Computed values

Crystal  Space group  Functional  Remark  Result
Mg6PdIn  #123  DFT-r2SCAN  -  unit cell volume (8 atoms) 160.5 Å³; volume per atom 20.06 Å³
collapsed tetragonal Ca122  -  DFT-PBEsol  -  cell volume (Z = 2) 159.1 Å³
In3Ga27Rh2O48  #1  r2SCANh  -  unit cell volume 857.6 Å³; number of formula units Z 1; volume per atom 10.72 Å³
Sc2ZnO4  #160  rigid-ion Morse (force field)  -  unit-cell volume (hexagonal axes, Z = 3) 260.3 Å³
SnSiGe2  Cm  DFT-r2SCAN  -  volume of the unit cell 395.5 Å³; number of formula units Z 4; volume per atom 24.72 Å³
Cs2BaCdBiAs  #26  r2SCAN+rVV10  -  unit cell volume 448.7 Å³; number of formula units Z 2; volume per atom 37.39 Å³
Cs3Rb2AtO6  #12  DFT-r2SCAN  -  volume of the unit cell (24 atoms) 532.8 Å³
EuGa2Se4  #70  PBE+D3  -  unit cell volume (Z = 32) 5721 Å³
AgMgHg2F8  #2  DFT-r2SCAN  -  conventional cell volume (12 atoms) 164.2 Å³
Sr2BN2Cl  R-3m  DFT-r2SCAN  -  unit cell volume (hexagonal axes) 373.6 Å³; number of atoms in the cell 18
Pd2GeSi  C222  SevenNet-l3i5 (machine-learned potential)  doubtful: it relaxed to a cell whose proportions differ from the given one's by over 8%  unit-cell volume 125.8 Å³; number of atoms in the cell 8
CuMgHgInTe4  #82  DFT-HSE06  -  volume of the conventional unit cell 519.8 Å³; number of atoms in the cell 16; volume per atom 32.49 Å³
anti-Th3P4-type Gd4Sb3  -  r2SCAN+rVV10  -  conventional cell volume 795.5 Å³; number of atoms in the cell 28
La2AsP  P4/mmm  r2SCAN+rVV10  -  unit-cell volume 114.3 Å³; number of formula units Z 1
CaCeCuO4  #39  MACE-MPA-0 (machine-learned potential)  -  unit cell volume 363.7 Å³; number of formula units Z 4
Y5Si3Ge  #193  DFT-r2SCAN  -  unit cell volume (Z = 2) 423.9 Å³
zinc-blende gallium phosphide  -  PET-MAD-S 1.6 (machine-learned potential)  -  unit-cell volume (8 atoms) 161.8 Å³
NiGeTeO6  P312  r2SCAN+U  -  conventional cell volume (9 atoms) 95.31 Å³
AgInSnSe4  #82  MACE-MPA-0+D3(BJ) (machine-learned potential)  -  cell volume V (14 atoms) 384.2 Å³
breithauptite (nickel antimonide)  -  DFT (LDA)  -  unit cell volume (Z = 2) 65.13 Å³
HfMnSn2  #4  DFT-r2SCAN  -  unit cell volume 168.6 Å³; number of formula units Z 2
Ti5Al11  #99  PET-OMAD-S (machine-learned potential)  -  conventional cell volume 248.2 Å³; number of formula units Z 1; volume per atom 15.52 Å³
Cd3Zn3C2S2  Cmm2  DFT-PBE  -  volume of the unit cell 359.9 Å³; number of formula units Z 2
ZrTiSi4  C2/m  MACE-MPA-0 (machine-learned potential)  -  cell volume (24 atoms) 372.5 Å³